SrVHO2 in P4/mmm by harmonic phonons (r2SCAN, with PBE+U's Born charges) => vibrational entropy S_vib at 298 K (r2SCAN) 90.5 J/(mol K), minimum r2SCAN phonon frequency at cell-doubling zone-boundary points (negative if imaginary) 109 cm-1, r2SCAN frequency of the highest-lying Γ phonon before the LO-TO correction 1427 cm-1, ⟨ωph⟩ (r2SCAN) 455 cm-1, zero-point energy (r2SCAN) 84.7 meV per atom, r2SCAN imaginary soft-mode frequency (most negative value, 0 if none) 0 cm-1
Mo4Ni3Al5B4 in Pmmm by r2SCAN, quasi-harmonic to first order, at constant pressure, with the electrons' part, if any => heat capacity at constant pressure at 300 K (r2SCAN) 331 J/(mol K)
Cs2AgTaSe4 in Imm2 by PET-MAD, harmonic, at constant volume, on a structure that the potential relaxed and DFT didn't => harmonic heat capacity at 298 K by a learned potential 192.8 J/(mol K)
rocksalt calcium monotelluride (CaTe) in #225 by DFT-PBEsol => isotropically averaged linear thermal expansion coefficient (TEC) at 300 K 15.57 ×10⁻⁶ K⁻¹, Grüneisen constant γ at 300 K 1.478, isobaric heat capacity Cp at T = 300 K 49.22 J/(mol K), S(298.15 K) 80.74 J/(mol K); vs experimental value: standard entropy = 77 J/(mol K) (cubic)
hexagonal Zr₄AsTe₃ in #187 by PET-OMat, quasi-harmonic to first order, at constant pressure (on a structure that the potential relaxed and DFT didn't) => heat capacity at constant pressure at 300 K by a learned potential 192.0 J/(mol K)
rhombohedral Li₄Ni₃Zn₃ in #160 by PBEsol, quasi-harmonic to first order, at constant pressure => constant-pressure heat capacity at 300 K calculated with PBEsol 228 J/(mol K)
CuGaGe2P4 in I-4 by PBEsol, quasi-harmonic to first order, at constant pressure, with the electrons' part, if any => constant-pressure heat capacity at 300 K calculated with PBEsol 175.2 J/(mol K)
In2AlP2As in I-4m2 by DFT-PBEsol => frequency of the lowest Γ-point optical mode (negative values denote imaginary frequencies) 55.33 cm-1, isotropically averaged linear thermal expansion coefficient (TEC) at 300 K 4.146 ×10⁻⁶ K⁻¹, Grüneisen constant γ at 300 K 0.561, isobaric heat capacity Cp at T = 300 K 135.06 J/(mol K), S(298.15 K) 185.34 J/(mol K)